compound  space group  method  result
ScGa2Sn  P4/mmm  r2SCAN  partial DOS of Sc 3d states at EF per eV and Sc atom 0.60; partial DOS of Ga 4s states at EF per eV and Ga atom 0.14; partial DOS of Ga 4p states at EF per eV and Ga atom 0.28; partial DOS of Sn 5s states at EF per eV and Sn atom 0.062; partial DOS of Sn 5p states at EF per eV and Sn atom 0.30
Zr2ZnP  P2_1/m  r2SCAN  partial DOS of Zr 4d states at EF per eV and Zr atom 0.76; partial DOS of Zn 3d states at EF per eV and Zn atom 0.022; partial DOS of P 3p states at EF per eV and P atom 0.050
CaIrP  I4_1md  r2SCAN  partial DOS of Ca 3d states at EF per eV and Ca atom 0.22; partial DOS of Ir 5d states at EF per eV and Ir atom 0.59; partial DOS of P 3p states at EF per eV and P atom 0.41
Ba3PdTe2O9  P-3m1  r2SCAN  partial DOS of Ba 5d states at EF per eV and Ba atom 0.001; partial DOS of Pd 4d states at EF per eV and Pd atom 0.19; partial DOS of Te 5s states at EF per eV and Te atom 0.024; partial DOS of Te 5p states at EF per eV and Te atom 0.019; partial DOS of O 2p states at EF per eV and O atom 0.014
Zr3Ag4  I4/mmm  r2SCAN  partial DOS of Zr 4d states at EF per eV and Zr atom 0.63; partial DOS of Ag 4d states at EF per eV and Ag atom 0.028
SnSiP3  Pnma  r2SCAN  partial DOS of Sn 5s states at EF per eV and Sn atom 0.26; partial DOS of Sn 5p states at EF per eV and Sn atom 0.094; partial DOS of Si 3p states at EF per eV and Si atom 0.098; partial DOS of P 3p states at EF per eV and P atom 0.20
V3MoRu  C2/m  r2SCAN  partial DOS of V 3d states at EF per eV and V atom 0.60; partial DOS of Mo 4d states at EF per eV and Mo atom 0.27; partial DOS of Ru 4d states at EF per eV and Ru atom 0.25
La2Pt4Ga3As  P-4m2  r2SCAN  partial DOS of La 5d states at EF per eV and La atom 0.75; partial DOS of La 4f states at EF per eV and La atom 0.077; partial DOS of Pt 5d states at EF per eV and Pt atom 0.31; partial DOS of Ga 4s states at EF per eV and Ga atom 0.063; partial DOS of Ga 4p states at EF per eV and Ga atom 0.50; partial DOS of As 4s states at EF per eV and As atom 0.050
Ba8Sr2In  P-1  r2SCAN  partial DOS of Ba 5d states at EF per eV and Ba atom 0.61; partial DOS of Sr 4d states at EF per eV and Sr atom 0.59; partial DOS of In 5s states at EF per eV and In atom 0.014; partial DOS of In 5p states at EF per eV and In atom 0.54
NbW2Mo3  Imma  r2SCAN  partial DOS of Nb 4d states at EF per eV and Nb atom 0.36; partial DOS of W 5d states at EF per eV and W atom 0.33; partial DOS of Mo 4d states at EF per eV and Mo atom 0.38
Cu2Au8Al3  Cmmm  r2SCAN  partial DOS of Cu 3d states at EF per eV and Cu atom 0.11; partial DOS of Au 5d states at EF per eV and Au atom 0.088; partial DOS of Al 3p states at EF per eV and Al atom 0.32
Ca2Ir2Sb  C2/c  r2SCAN  partial DOS of Ca 3d states at EF per eV and Ca atom 0.14; partial DOS of Ir 5d states at EF per eV and Ir atom 0.58; partial DOS of Sb 5s states at EF per eV and Sb atom 0.035; partial DOS of Sb 5p states at EF per eV and Sb atom 0.28